| Formula | Space group | Case | Functional | Result |
|---|---|---|---|---|
| monoclinic Mg2Cd2TeSe3 | C2 | vacant Cd site (VCd) | r²SCAN+rVV10 with HSE06 band edges | trap level Et − Ev (-/2-) 1.59 eV; trap depth Ec − Et (-/2-) 0.79 eV |
| tetragonal RbSiNH4F14 | I-4 | - | derived from DFT (r²SCAN) | starting DFT (r2SCAN) gap for G0W0 4.38 eV |